Calculated properties

Task: estimate the DFT (r2SCAN) result for the point defect V_Si⁰ in YSi₂ (yttrium disilicide) in #191 (Si-rich).
Answer: defect formation enthalpy ΔHf -0.72 eV